{"compound": "Mg₂SiGeO₆", "space_group": "C2/m", "method": "WC", "volume of the unit cell [Å³]": 176.6, "number of atoms in the cell": 20}
{"compound": "CuTiS₂", "space_group": "P6₃mc", "method": "r2SCAN+rVV10", "volume of the unit cell [Å³]": 129.8, "number of formula units Z": 2, "volume per atom [Å³]": 16.23}
{"compound": "ordered Sn₀.₄Ge₀.₂Si₀.₄", "space_group": "Imm2", "method": "GFN1-xTB (tight binding)", "volume of the unit cell [Å³]": 527.8, "number of atoms in the cell": 20}
{"compound": "orthorhombic BaCl2", "space_group": "Pnma", "method": "SevenNet-0 (machine-learned potential)", "volume of the unit cell [Å³]": 369.4, "number of atoms in the cell": 12}